{"compound": "bulk 2H-WSe2", "system": "diffusion of interstitial C, q = 0", "method": "HSE06", "remark": "this method missed its lab check", "(0 0 1) in-plane migration barrier [eV]": 1.83}
{"compound": "zinc-blende GaAs", "system": "diffusion of interstitial Cu, q = +1", "method": "RPA+ on r²SCAN's orbitals", "3D migration barrier [eV]": 0.22}
{"compound": "YF3", "system": "B migration by the interstitial mechanism, orthorhombic, charge -1, unpaired electrons: 2", "method": "HSE06", "remark": "In HSE06 the form with 0 unpaired electrons is 0.13 eV lower, and its own barrier is 1.29 eV; this method missed its lab check", "(1 0 0) in-plane migration barrier [eV]": 1.15}
{"compound": "rutile TiO2", "system": "migration of the F_O–Va_O pair, q = +3", "method": "r²SCAN", "remark": "The guest and the vacancy have formal charges of one sign, so they may repel, and be kept together only by the definition", "3D migration barrier [eV]": 1.29, "highest TS energy among impurity hops [eV]": 0.91}